According to r2SCAN, ThGa2 [P6/mmm] has a cell volume V (Z = 1) of 66.57 Å³.

At the PET-OMat-S+D3(BJ) (machine-learned potential) level, CuAgZnSiS4 [Pc] shows a cell volume V of 303.2 Å³ and a number of formula units Z of 2.

According to PBEsol, Al3PN2 [Cmc21] has a cell volume V of 312.0 Å³ and a number of atoms in the cell of 24.

According to PBEsol, rhombohedral IrCo6 [R-3, #148] has a cell volume V (hexagonal axes, 21 atoms) of 229.7 Å³.

At the Stillinger-Weber (force field) level, rhombohedral Zn4S3Te [R3m, #160] shows a cell volume V (hexagonal axes) of 532.7 Å³ and a number of formula units Z of 3.

At the r2SCAN level, hexagonal Nb2In15S3 [P-6m2, #187] shows a cell volume V of 484.6 Å³ and a number of formula units Z of 1.

According to PBE+D3(BJ), rhombohedral ordered AlSe0.5S0.5 [R3m, #160] has a cell volume V (hexagonal axes) of 274.5 Å³, a number of atoms in the cell of 12 and a volume per atom of 22.88 Å³.

At the TM level, tetragonal Mg3BeN2O [P4/mmm, #123] shows a cell volume V of 71.09 Å³ and a number of atoms in the cell of 7.

According to r2SCAN, trigonal MoAlN2 [P3m1, #156] has a cell volume V (Z = 1) of 44.49 Å³.

At the r2SCAN level, rhombohedral ScTaN2 [R3m, #160] shows a cell volume V (hexagonal axes) of 130.7 Å³ and a number of formula units Z of 3.

According to PBEsol, tetragonal RhCu2In [P4/mmm, #123] has a cell volume V of 55.85 Å³ and a number of atoms in the cell of 4.

According to r²SCAN+U, monoclinic Ni3O(OH)4 [C2/m, #12] has a cell volume V (Z = 4) of 392.2 Å³ and a volume per atom of 8.170 Å³.

At the r2SCAN level, tetragonal RuNbO4 [P-42_1m, #113] shows a cell volume V (12 atoms) of 133.3 Å³.

According to optB88-vdW, HfTi2N3 [P-3m1] has a cell volume V of 61.76 Å³ and a number of formula units Z of 1.

According to PBE, tetragonal EuMg2In5 [P4/mmm, #123] has a cell volume V of 202.7 Å³, a number of formula units Z of 1 and a volume per atom of 25.34 Å³.

At the LDA level, orthorhombic HgMg3SeTe3 [Amm2, #38] shows a cell volume V of 502.5 Å³ and a number of atoms in the cell of 16.

At the r2SCAN level, hexagonal LiMg4Fe2H13 [P6_3/mmc, #194] shows a cell volume V (Z = 2) of 312.0 Å³.

At the r²SCAN+rVV10 level, BaCaMgP2 [Cmc21] shows a cell volume V (Z = 4) of 524.0 Å³ and a volume per atom of 26.20 Å³.

At the EAM (force field) level, monoclinic FeCo2NiPd4 [Pm, #6] shows a cell volume V of 105.7 Å³, a number of atoms in the cell of 8 and a volume per atom of 13.21 Å³.

According to PBEsol, monoclinic Pt2CuAgBi4 [P2/m, #10] has a cell volume V of 182.8 Å³ and a number of formula units Z of 1.

According to HSEsol, rhombohedral ordered Mg2.8125Cd0.1875N2 [R3, #146] has a cell volume V (hexagonal axes, 240 atoms) of 2930 Å³.

According to PET-OMat-S (machine-learned potential), hexagonal PtAu [P-6m2, #187] has a cell volume V (2 atoms) of 33.43 Å³.

According to PBE, Ho2Pt7NiSi [Amm2] has a cell volume V (22 atoms) of 394.7 Å³ and a volume per atom of 17.94 Å³.

According to r²SCAN+rVV10, HgCd2F6 [P-6] has a cell volume V of 107.4 Å³ and a number of formula units Z of 1.

According to r2SCAN, tetragonal ScTiNbAu [P4mm, #99] has a cell volume V of 73.34 Å³ and a number of formula units Z of 1.

According to r2SCAN, hexagonal MgTiB4 [P6/mmm, #191] has a cell volume V (Z = 1) of 54.42 Å³.

At the r2SCAN level, trigonal Ni3InSn4Sb [P3m1, #156] shows a cell volume V (9 atoms) of 181.0 Å³.

According to PBEsol, Ba2Pt4AsP [F222] has a cell volume V of 846.8 Å³, a number of formula units Z of 4 and a volume per atom of 26.46 Å³.

At the r2SCAN level, orthorhombic La4GaSiN [Cmcm, #63] shows a cell volume V (Z = 4) of 782.3 Å³ and a volume per atom of 27.94 Å³.

According to HSE06, hexagonal Li3Bi [P6_3/mmc, #194] has a cell volume V of 166.1 Å³ and a number of atoms in the cell of 8.

At the MACE-MPA-0 (machine-learned potential) level, rhombohedral Ba4PdO6 [R-3c, #167] shows a cell volume V (hexagonal axes) of 1197 Å³, a number of formula units Z of 6 and a volume per atom of 18.14 Å³.

According to r²SCAN+rVV10, orthorhombic Cs2GeP2 [Ibam, #72] has a cell volume V of 671.4 Å³ and a number of formula units Z of 4.